First-principles data

Task: estimate the r²SCAN result for NaLi5O3 (Imm2, #44).
Answer: total magnetic moment per atom 0.00 μB per atom

Task: estimate the r2SCAN+rVV10 result for CsLi2AgPo2 (C2/m, #12).
Answer: total magnetic moment per atom 0.00 μB per atom

Task: estimate the r2SCANh result for K2NiF4-type Rb2ZnF4 (I4/mmm).
Answer: total magnetic moment per atom 0.00 μB per atom

Task: estimate the HSE06 result for K2PbO3 (potassium plumbate) (Cmc21, #36).
Answer: total magnetic moment per atom 0.00 μB per atom

Q: What does PBE give for Cr4PtCuAu2 (P4/mmm, #123)?
A: The total magnetic moment per atom is 0.00 μB per atom.

Q: What does PBE give for Fe2WGe (Fm-3m)?
A: The total magnetic moment per atom is 0.47 μB per atom.

Task: estimate the r2SCAN+rVV10 result for BiAuTe2 (P63/mmc, #194).
Answer: total magnetic moment per atom 0.00 μB per atom

Task: estimate the r2SCAN+rVV10 result for Rb2ZnTe2 (Pmmn, #59).
Answer: total magnetic moment per atom 0.00 μB per atom

Task: estimate the HSE06+D3 result for SrPb2O2Cl2 (C2/m, #12).
Answer: total magnetic moment per atom 0.00 μB per atom

Task: estimate the r²SCAN result for BaTa2O3(AsO4)2 (R32).
Answer: total magnetic moment per atom 0.00 μB per atom

Q: What does r²SCAN give for Co5Fe4Ge3O16 (P-4m2, #115) (remark: the magnetic order is undecided)?
A: The total magnetic moment per atom is 0.96 μB per atom.

Task: estimate the PBE result for Cs2HfI6 (Fm-3m).
Answer: total magnetic moment per atom 0.00 μB per atom